First-principles data

Compound	Symmetry	Case	Method	Result
Imma Zn2SnO4(001) [spinel (100)] on I-42d CuInSe2(101)	-	-	r2SCAN+rVV10 with HSE06 band edges	band offset VBM(Zn2SnO4) − VBM(CuInSe2) -1.76 eV; band offset CBM(Zn2SnO4) − CBM(CuInSe2) 0.32 eV
Hf2InP	R-3m	-	r2SCAN	magnitude of e²qQ/h at the In site 446 MHz; In NQR frequency ν_NQR (highest line) 74.3 MHz; principal EFG component Vzz at the P site 0.65 ×10²¹ V/m²; EFG asymmetry parameter η at the P site 0.00
cubic KMnCl3	-	(111)-plane biaxial strain: -2%	PBEsol	magnetic moment 0.00 μB per atom
ErSCl	Pmmn	conduction electrons	HSE06	maximum power factor per unit relaxation time (PF/τ) at 300 K 18 ×10¹⁰ W/(m K² s); maximum power factor per unit relaxation time (PF/τ) at 600 K 52 ×10¹⁰ W/(m K² s); maximum power factor per unit relaxation time (PF/τ) at 900 K 85 ×10¹⁰ W/(m K² s)
La6Ru2PdBr3	C2/m	-	r2SCAN+rVV10	5d-projected electron count per La site in the occupied bands 2.0; EF-referenced center of mass of the occupied La 5d partial DOS -2.00 eV; 4f-projected electron count per La site in the occupied bands 0.2; EF-referenced center of mass of the occupied La 4f partial DOS -1.98 eV; 4d-projected electron count per Ru site in the occupied bands 7.4; EF-referenced center of mass of the occupied Ru 4d partial DOS -1.96 eV
RbKF2	R-3m	-	r2SCAN	ΔE_hull 5 meV atom⁻¹; cohesive energy 3.73 eV/atom; calculated density 3.29 g/cm^3
Ge3C	P3m1	-	GFN1-xTB (tight binding)	C44 34.32 GPa; Poisson's ratio νH in the Hill approximation 0.350; estimated Vickers hardness (empirical correlation) 4.777 GPa; polycrystalline P-wave velocity 5.160 km s⁻¹; speed of sound (shear waves, polycrystal) 2.480 km s⁻¹; θD^el 313.6 K
Sr2CoHfO6	Fm-3m	-	r2SCAN+U	atomic volume 12.0 Å^3/atom